Calculated properties

## GdZnAsO (space group P4/nmm, no. 129)
PBEsol results
volume of the conventional unit cell: 135.9 Å³
number of atoms in the cell: 8
volume per atom: 16.99 Å³

## Sn3S2Se (space group P-3m1, no. 164)
LDA results
volume of the conventional unit cell: 143.8 Å³
number of formula units Z: 1

## InGa2AlO6 (space group Cm, no. 8)
PBE results
volume of the conventional unit cell: 229.6 Å³
number of formula units Z: 2

## La3Si2C2 (space group I4/mmm, no. 139)
r2SCAN results
volume of the conventional unit cell (Z = 2): 303.3 Å³
volume per atom: 21.66 Å³